First-principles data

Crystal  Space group  Theory  Remark  Net moment per formula unit [μB]
NaLi2SF  I4/mcm  r2SCAN+rVV10  -  0.00
KAlMo2O8  P-3m1  r2SCAN+rVV10  -  0.00
VMnB2  Pmc21  r2SCAN meta-GGA  -  2.07
YTc3Si  P4/nmm  r2SCAN+rVV10  -  0.00
RbMnAs  P4/nmm  r2SCAN+rVV10  -  0.00
LaAg2Si2  I4/mmm  r2SCAN meta-GGA  -  0.00
Pb3GeO5  P2_1  HSEsol  -  0.00
SnONH  P2_1/m  HSE06+D3  -  0.00
Sr4Hf3SnO12  P-1  r2SCAN meta-GGA  -  0.00
Zr3NiO  Cmcm  r2SCAN meta-GGA  -  0.00
YAl(BO3)2  R-3  r2SCAN meta-GGA  -  0.00
spinel CuRh2S4  Fd-3m  DFT-LDA  -  0.00
LuZrN2  R-3m  r2SCAN meta-GGA  -  0.00
BiSb2Te4  R-3m  r2SCAN+rVV10  -  0.00
Cu3TaTe4  P-43m  r2SCAN+rVV10  -  0.00
FePtPdNi5  P4/mmm  PBEsol+SOC  another spin order may be lower  6.36
Cs2NaLaSb2  Ibam  r2SCAN meta-GGA  -  0.00
CsCe2Te6  Amm2  r2SCAN+rVV10  -  0.60
FeGe3SeSTe2  Pm  RPBE  not the ground state  3.99
CsMgFe2Cl8  P-1  r2SCAN+U+rVV10  -  0.00
HgC4F6  P-1  r2SCAN+D4  -  0.00
La6CoIrSn2  C2/m  r2SCAN meta-GGA  -  0.00
Zr2TcFe  Fm-3m  r2SCAN meta-GGA  -  0.00
TbAuGe2  Immm  r2SCAN meta-GGA  4f moments left out  0.00
Ba3Mn2FeO9  P3m1  BEEF-vdW  another spin order may be lower  4.02
NH4Mo5S10·2NH3  Pm  rev-vdW-DF2  -  0.00
trirutile Ta2VO6  -  r2SCAN meta-GGA  -  0.00
WVS4  P-3m1  DFT-LDA  -  0.00
cubic perovskite BaPuO3  -  r2SCAN meta-GGA  -  0.00
FeAuF6  R-3  r2SCANh  -  3.00
InGaSe2  Pmn2_1  r2SCAN+rVV10  -  0.00
Pd3Ge  I4/mcm  r2SCAN meta-GGA  -  0.00